Simulation summary

r2SCAN+U gives BaV(BO3)2 in R-3, no. 148 a Js of 0.099 T.
r2SCAN+rVV10 gives CePa3Se8 in R-3m a Js of 0.11 T and a spin polarization of the density of states at the Fermi level of 100 %.
r²SCAN gives Ti3Ni2Pt intermetallic in P2/m, no. 10 a Js of 0.24 T and a spin polarization of the density of states at the Fermi level of 19 %.
r²SCAN gives NbFeB (niobium iron boride) in Pnma, no. 62 a Js of 0.67 T and a spin polarization of the density of states at the Fermi level of -18 %.
r²SCAN predicts that LaSc2Co9 intermetallic in R-3m, no. 166 has a Js of 0.82 T and a spin polarization of the density of states at the Fermi level of -60 %.
r²SCAN gives BiMnPa2O8 in I-4 a Js of 0.29 T.
r2SCAN+rVV10 gives 2H-niobium(IV) selenide a Js of 0.15 T and a spin polarization of the density of states at the Fermi level of -55 %.
r2SCAN+rVV10 gives KPdPu2Se4 (potassium palladium plutonium selenide) in Cmcm, no. 63 a Js of 0.52 T and a spin polarization of the density of states at the Fermi level of 65 %.